Calculated properties

- rhombohedral GaBr₂ in R3c: HSE theoretical least direct gap 4.24 eV, theoretical band gap with spin-orbit coupling 4.11 eV
- tetragonal V₂ZnO₄ in I4₁/a: r2SCAN+U theoretical least direct gap 1.51 eV
- orthorhombic BiCu₃O₈Se₂Cl in Pmmn: PBE0 theoretical least direct gap 4.08 eV
- monoclinic PuNaI₄ in C2/m: r2SCAN+rVV10 theoretical least direct gap 1.00 eV, theoretical band gap with spin-orbit coupling 0.82 eV
- rhombohedral Sr₃Al₂Se₆O₁₈ in R3̄c: HSE theoretical least direct gap 5.51 eV, theoretical band gap with spin-orbit coupling 5.39 eV
- monoclinic RhSc₂Na₃O₆ in C2/m: r²SCAN theoretical least direct gap 2.51 eV
- Pu2Si2O7 in C2/m: HSE theoretical least direct gap 3.43 eV
- monoclinic BaO₄ in C2: HSE theoretical least direct gap 2.36 eV